Calculated properties

Task: estimate the harmonic phonons (r2SCAN+U, with PBE+U's Born charges) result for rhombohedral Na₂MnTeO₆ in R3, #146.
Answer: mean phonon frequency by r2SCAN+U 383 cm⁻¹, top of the phonon spectrum by r2SCAN+U 708 cm⁻¹, zero-point energy by r2SCAN+U 71.2 meV per atom and harmonic heat capacity at 298 K by r2SCAN+U 185 J/(mol K)

Task: estimate the harmonic phonons (r2SCAN+U, with PBE+U's Born charges) result for rhombohedral LaCrO₃.
Answer: mean phonon frequency by r2SCAN+U 338 cm⁻¹, top of the phonon spectrum by r2SCAN+U 744 cm⁻¹, zero-point energy by r2SCAN+U 62.9 meV per atom and harmonic heat capacity at 298 K by r2SCAN+U 97.5 J/(mol K)
When LaCrO3 (Pnma) is measured, the heat capacity is 110.53 J/(mol K) (300 K).

Q: What does harmonic phonons (r2SCAN+U, with PBE+U's Born charges) give for cubic CoO in Fm3̄m, #225?
A: The mean phonon frequency by r2SCAN+U is 296 cm⁻¹, the top of the phonon spectrum by r2SCAN+U is 553 cm⁻¹, the zero-point energy by r2SCAN+U is 55.0 meV per atom and the harmonic heat capacity at 298 K by r2SCAN+U is 41.6 J/(mol K).
As measured, CoO (Fm-3m) has a heat capacity of 52.71 J/(mol K) (298 K).

Task: estimate the harmonic phonons (r2SCAN+U, with PBEsol+U's Born charges) result for monoclinic Co₂V₂O₇ in P2₁/c, #14.
Answer: mean phonon frequency by r2SCAN+U 391 cm⁻¹, top of the phonon spectrum by r2SCAN+U 976 cm⁻¹, zero-point energy by r2SCAN+U 72.7 meV per atom and harmonic heat capacity at 298 K by r2SCAN+U 202 J/(mol K)